We ran GFN1-xTB (tight binding) on zinc-blende indium(III) phosphide and found that its unit cell volume is 213.3 Å³, its number of atoms in the cell is 8 and its volume per atom is 26.66 Å³.
We ran PW91 on CsCl-type AlIr and found that its unit cell volume (2 atoms) is 27.55 Å³.
When Zn2TiSi (P4/mmm) is calculated with optB88-vdW, the unit cell volume (Z = 1) is 57.75 Å³.
When Li3NbS2Se2 (Cmm2) is calculated with HSE06 hybrid DFT, the unit cell volume is 472.0 Å³ and the number of formula units Z is 2.